thallium(I) phosphate (Tl₃PO₄) (space group P6₃, No. 173) (T/K = 300) was studied in r2SCAN meta-GGA, where its volumetric heat capacity at constant volume equals 1.62 MJ/(m³ K).